Task: estimate the DFT-r2SCAN result for neutral interstitial K (K$_\text{i}$) in Rb$_4$KH$_5$ (space group R$\bar{3}$m, no. 166) (40-atom supercell, elemental reference states).
Answer: defect formation energy 2.44 eV

Q: What does optB86b-vdW give for Al substituting for Ni (next to 6 Cu and 6 Ni) in CoNiCu2 (space group P3m1) (25% Al)?
A: The density of states within about 0.4 eV of the Fermi level is 0.707 states/eV per atom, the spin polarisation near the Fermi level is -32.74 %, the net spin moment of the cell is 7.101 μB and the largest spin moment on one atom is 1.619 μB.

Task: estimate the DFT-PBEsol result for MgPb$_4$S$_2$Se$_3$ (space group R3m, no. 160).
Answer: mean electron mass 0.56 m_e

Q: What does WC give for cubic BaZrO3 (space group Pm-3m) (started as P4/mbm) (remark: doubtful: it includes the strain energy of another functional's geometry)?
A: The energy relative to the I4/mcm structure is 1.18 meV/atom.

Q: What does r²SCAN+rVV10 give for Re(10$\bar{1}$0)/triclinic HfZrO$_4$(110) [baddeleyite (110)] (remark: this method failed a lab check: work of separation)?
A: The work of separation is 2.03 J/m².

Q: What does DFT-r2SCAN give for MgAl2O4 spinel (space group Fd-3m) (at 600 K)?
A: The cubic forces at classical thermal displacements percent of harmonic is 16, the four phonon percent of heat carrying phonons scattering is 6 and the tunnelling percent of conductivity is 9.

Q: What does DFT-r2SCAN give for Ti$_4$InGaC$_2$ (space group P$\bar{6}$m2, no. 187)?
A: The reflectance (450 nm) is 45 %, the reflectance (550 nm) is 52 %, the reflectance (633 nm) is 51 % and the reflectance (650 nm) is 50 %.

Q: What does DFT-r2SCAN give for MgHfCoNi (space group F$\bar{4}$3m, no. 216)?
A: The absorption of a small sphere in water (400 to 700 nm) is 17 μm²/μm³ and the absorption of a small sphere in water (700 to 1350 nm) is 6.2 μm²/μm³.